Li incorporated on the Cd sublattice in HgCd2Se2S [#36] was studied in r2SCAN+rVV10 with HSE06 band edges, where its transition level above valence band (0/-1) equals 0.04 eV and its transition level below conduction band (0/-1) equals 1.16 eV. Ca incorporated on the Ga sublattice adjacent to P incorporated on the N sublattice in GaN was studied in HSE (remark: Ca_Ga–P_N(+5) can rearrange into a lower defect; Ca_Ga–P_N(+5) may not be converged; Ca_Ga–P_N can rearrange into a lower defect), where its transition level above valence band (+5/+1) equals 0.48 eV and its transition level below conduction band (+5/+1) equals 2.72 eV. Within HSE, the H interstitial in Na3DyCl6 [#14] (remark: 4f levels left out) is found to have a transition level above valence band (+1/-1) of 3.87 eV and a transition level below conduction band (+1/-1) of 2.89 eV. Within r2SCAN+rVV10 with HSE06 band edges, an Ag vacancy in AgMg2AlTe4 [#121] (remark: further charges may be stable) is found to have a transition level above valence band (0/-1) of 0.40 eV and a transition level below conduction band (0/-1) of 2.28 eV. In incorporated on the Cd sublattice in CdBeTe2 [#122] was studied in HSE, where its transition level above valence band (+1/0) equals 1.82 eV, its transition level below conduction band (+1/0) equals 0.91 eV, its transition level above valence band (0/-1) equals 2.01 eV and its transition level below conduction band (0/-1) equals 0.72 eV. An O-on-P antisite in Sr3(BO3)P [#194] was studied in r2SCAN with HSE06 band edges, where its transition level above valence band (+1/0) equals 1.70 eV, its transition level below conduction band (+1/0) equals 1.21 eV, its transition level above valence band (0/-1) equals 2.57 eV and its transition level below conduction band (0/-1) equals 0.34 eV. Within HSE, interstitial Ti in SrTiN2 [#129] (remark: further charges may be stable) is found to have a transition level above valence band (+1/0) of 1.96 eV and a transition level below conduction band (+1/0) of 0.00 eV. Within r2SCAN+rVV10 with HSE06 band edges, F incorporated on the Se sublattice in delta-GaSe (on the 2a site, fractional coordinates 0, 0, 0.36) is found to have a transition level above valence band (+1/0) of 0.71 eV, a transition level below conduction band (+1/0) of 1.15 eV, a transition level above valence band (0/-1) of 0.85 eV and a transition level below conduction band (0/-1) of 1.01 eV. A Sb-on-Te antisite in Ga4GeSb2Te [#121] was studied in HSE, where its transition level above valence band (0/-1) equals 0.01 eV and its transition level below conduction band (0/-1) equals 0.90 eV. Within HSE, Al incorporated on the Zn sublattice in Sr2ZnO3 [#62] is found to have a transition level above valence band (+1/0) of 4.27 eV and a transition level below conduction band (+1/0) of 0.03 eV. Within r2SCAN+rVV10 with HSE06 band edges, P incorporated on the Se sublattice in In3AsSe3 [#8] (on the 2a site, fractional coordinates 0.68, 0, 0.53) (remark: further charges may be stable) is found to have a transition level above valence band (0/-1) of 0.47 eV and a transition level below conduction band (0/-1) of 0.44 eV. Within HSE, Cl on O's site in Ba2Si3O8 [P21] (site 2a at 0.5 0.36 0.71) is found to have a transition level above valence band (+1/-1) of 3.59 eV and a transition level below conduction band (+1/-1) of 2.69 eV. Within r²SCAN, an interstitial silver atom (Ag_i) in amorphous InGaZnO (atomic ratio In:Ga:Zn:O = 14.3:14.3:14.3:57.1) (site-averaged) (remark: the same calculation in HSE06 failed its lab check; a learned potential made the glass) is found to have a transition level above valence band (+3/+2) of -0.15 eV, a transition level above valence band (+2/+1) of 0.17 eV and a transition level above valence band (+3/+1) of 0.01 eV. Within r2SCAN+rVV10 with HSE06 band edges, F on Se's site in Rb2Sb2Se3S [P1] (site 1a at 0.8 0.63 0.46) is found to have a transition level above valence band (+1/-1) of 1.38 eV and a transition level below conduction band (+1/-1) of 0.77 eV. A Se-on-Sb antisite in orthorhombic Sb2Se3 [#62] (Wyckoff site 4c, atomic coordinates 0.03, 0.25, 0.17) was studied in HSE, where its transition level above valence band (+1/-1) equals 0.54 eV and its transition level below conduction band (+1/-1) equals 0.90 eV. Li incorporated on the Sr sublattice in Sr2ZnP2 [#36] (on the 4a site, fractional coordinates 0, 0.03, 0) was studied in r2SCAN+rVV10 with HSE06 band edges, where its transition level above valence band (0/-1) equals 0.02 eV and its transition level below conduction band (0/-1) equals 1.52 eV.